Calculated properties

We ran r²SCAN+rVV10 on C18H20 (P-1) and found that its formation energy relative to the convex hull is 107 meV/atom, its cohesive energy (E_coh) is 4.94 eV atom⁻¹ and its mass density is 1.22 g/cm^3.
When a complex of P replacing Si and vanadium replacing Si in 4H-SiC is calculated with DFT-HSE06, the complex binding energy for EF at the VBM (isolated defects minus complex) is -0.45 eV, the complex binding energy for EF at midgap (isolated defects minus complex) is 0.15 eV, the complex binding energy for EF at the CBM (isolated defects minus complex) is 0.54 eV and the complex binding energy for neutral defects (isolated defects minus complex) is 1.72 eV.
We ran DFT-HSE06 on NH₄VBr₃ (P6₃) and found that its calculated bandgap is 4.12 eV.
We ran DFT-r2SCAN on CrMn2AlC (P4/mmm) and found that its magnetic moment is 0.00 μB per atom.
We ran r²SCAN+rVV10 on a-Si₀.₇₅C₀.₁₈N₀.₀₇ (2.169 g/cc) (remark: a learned potential made the glass) and found that its modulus of elasticity in tension is 112.190 GPa, its average bond length d_avg is 2.162 angstrom, its formation energy is 0.204 eV atom⁻¹ and its mean normal stress (positive in compression) is -4.785 GPa.
We ran DFT-PBEsol on Cr₅Ir (P4/mmm) and found that its formation energy from the elements is 0.02 eV atom⁻¹.
We ran r²SCAN+D3(BJ) on a sheet of Hf2SnSSe5 (Cm) (2 layers) and found that its energy of cleavage is 0.32 J m-2.
When SnGe2Sb (C2/m) is calculated with r²SCAN+rVV10, the average volume per atom is 25.8 A^3/atom.
When La replacing Sr (LaSr) in SrWO₄ (P4/nbm) is calculated with r²SCAN with HSE06 band edges (remark: further charges may be stable), the 300 K emission peak width (FWHM) for capture of a VBM hole by the 0 charge state is 0.71 eV.
We ran HSE06 + SOC on n-type carriers in RuAsTe (P2₁/c) and found that its highest power factor normalised by the relaxation time at 300 K is 20 ×10¹⁰ W/(m K² s), its highest power factor normalised by the relaxation time at 600 K is 45 ×10¹⁰ W/(m K² s) and its highest power factor normalised by the relaxation time at 900 K is 61 ×10¹⁰ W/(m K² s).
When MgRuSn (Fdd2) is calculated with DFT-r2SCAN, the color coordinate L* is 75, the CIELAB a* (+ red, − green) is 1, the b* value is -1 and the CIE 1976 a,b chroma is 1.
When Cs₂AgF₄ (Cmce) is calculated with r²SCAN and HSE06, the ion-clamped dielectric constant is 2.66, the ε_ion is 4.38, the index of refraction (n) is 1.63, the double refraction is 0.025, the below-gap reflectance is 0.057 and the electronic part of the polarisability (αel) is 12.6 Å³ per formula unit.
We ran r²SCAN + SOC on electrons in K3PtH5 (P4/mbm) and found that its thermopower S with 1e+18 carriers/cm³ at 300 K is -648 μV/K, its thermopower S with 1e+19 carriers/cm³ at 300 K is -450 μV/K, its thermopower S with 1e+20 carriers/cm³ at 300 K is -256 μV/K and its thermopower S with 1e+21 carriers/cm³ at 300 K is -82 μV/K.
When ordered CsSn₀.₂₅Ge₀.₇₅Cl₃ (Im-3m) is calculated with r²SCAN+rVV10, the formation energy from the elements is -1.61 eV atom⁻¹.
We ran r²SCAN + SOC on p-type transport in ScSnNbO₆ (P4₂nm) and found that its thermopower S with 1e+18 carriers/cm³ at 300 K is 573 μV/K, its thermopower S with 1e+19 carriers/cm³ at 300 K is 375 μV/K, its thermopower S with 1e+20 carriers/cm³ at 300 K is 188 μV/K and its thermopower S with 1e+21 carriers/cm³ at 300 K is 52 μV/K.
When Cs₂Mg(SCN)₄·2H₂O (C2/c) is calculated with r²SCAN+rVV10, the size of the Mg NMR quadrupolar coupling CQ is 4.27 MHz, the frequency of the uppermost Mg NQR line is 1.20 MHz, the principal component of the electric field gradient at the oxygen site is -15.2 ×10²¹ V/m², the asymmetry parameter η of the O EFG tensor is 0.77, the size of the O NMR quadrupolar coupling CQ is 9.40 MHz and the frequency of the uppermost O NQR line is 2.58 MHz.
We ran r²SCAN+rVV10 on a GeI₃(10-11) slab (R-3) and found that its surface formation energy is 0.11 J m-2.
We ran v2-sregTM on TiPt₂SSe₅ (P3m1) (+1% biaxial strain in the (0001) plane) and found that its density of states N(E) averaged over approximately EF ± 0.2 eV is 0.178 states/eV per atom.
When SrYRh₄ (F-43m) is calculated with DFT-r2SCAN, the superconducting energy gap is 0.073 meV, the λL is 53 nm, the coherence length is 940 nm, the phonon-enhanced Sommerfeld coefficient is 13 mJ/(K² mol of formula units), the sum of the spin-up and spin-down DOS at the Fermi energy is 0.64 per eV per atom and the Drude plasma frequency is 4.5 eV.
We ran DFT-r2SCAN on ScZr₄As₅ (Immm) and found that its number of electrons in occupied 3d states per Sc atom is 1.9, its EF-referenced center of mass of the occupied Sc 3d partial DOS is -3.17 eV, its number of electrons in occupied 4d states per Zr atom is 3.0, its EF-referenced center of mass of the occupied Zr 4d partial DOS is -3.37 eV, its number of electrons in occupied 4s states per As atom is 1.5 and its EF-referenced center of mass of the occupied As 4s partial DOS is -11.89 eV.
We ran r²SCAN+rVV10 on CoNb2S6 (P-1) (at 600 K) and found that its median group speed of heat-carrying modes in the direction of poorest heat conduction is 1.6 km/s and its median lifetime of the phonons responsible for heat conduction along the hardest heat-flow direction is 19 ps.
We ran TASK on Mn₂GeI₆ (P-31m) and found that its directionally averaged hole effective mass (harmonic mean) is 1.246 m₀ and its max. atomic spin moment ms is 4.516 μB.
We ran DFT-r2SCAN on TbAl (Pbcm) and found that its one-dimensional rms displacement of Tb atoms at 0 K is 0.036 angstrom and its one-dimensional rms displacement of Al atoms at 0 K is 0.054 angstrom.
We ran r²SCAN with HSE06 band edges on N vacancy in K-phase YSiO2N (C2/c) (site 8f at 0.1 0.34 0.12, in the growth that favours it most) (remark: further charges may be stable; By its imaginary polar vibration the perfect crystal would distort at 0 K, and these numbers are for the undistorted form) and found that its defect formation energy at the valence band maximum (q = +3) is -4.94 eV, its defect formation energy at the valence band maximum (q = +2) is -3.34 eV, its defect formation energy at the valence band maximum (q = +1) is -2.12 eV, its defect formation energy at the valence band maximum (q = 0) is 2.89 eV and its defect formation energy at the valence band maximum (q = -1) is 7.32 eV.
When the (116) surface of ScMn2B2 (I4/mmm) is calculated with DFT-r2SCAN, the surface formation energy is 2.64 J m-2.
When n-type carriers in tetragonal Zn₂TiO₄ is calculated with HSE06 + SOC, the thermopower S with 1e+18 carriers/cm³ at 300 K is -562 μV/K, the thermopower S with 1e+19 carriers/cm³ at 300 K is -365 μV/K, the thermopower S with 1e+20 carriers/cm³ at 300 K is -180 μV/K and the thermopower S with 1e+21 carriers/cm³ at 300 K is -56 μV/K.
When Rb3U2O7 (Cmcm) is calculated with r²SCAN+U, the mean Rb Bader volume is 24.8 Å³, the mean U Bader volume is 14.8 Å³ and the mean O Bader volume is 15.6 Å³.
When MnCo4Ge6 (I-42m) is calculated with r²SCAN + SOC, the magnetocrystalline anisotropy K is 0.22 MJ/m³, the magnetocrystalline energy is 0.22 meV per magnetic atom, the anisotropy field is 1.5 T, the hardness parameter κ is 1.42, the theoretical limit of the magnetic energy product (BH)_max is 27 kJ/m³ and the magnetization due to electron spin is 0.37 T.
When CsCeTeSe (P-3m1) is calculated with r²SCAN+rVV10, the principal component of the electric field gradient at the selenium site is -0.64 ×10²¹ V/m² and the asymmetry parameter η of the Se EFG tensor is 0.02.
We ran DFT (LDA) on a NiSiP₂(11-20) slab (P3m1) (5.2 Å film) and found that its workfunction is 5.15 eV.
When LiVSe₂ (R3m) (+1.5% biaxial strain in the (0001) plane, other dimensions held) is calculated with DFT-PBEsol, the calculated direct band gap is 0.727 eV.
We ran DFT-r2SCAN on Nb₃GeN (Cmcm) (remark: doubtful: it includes the strain energy of another functional's geometry) and found that its formation energy from the elements is -0.78 eV atom⁻¹.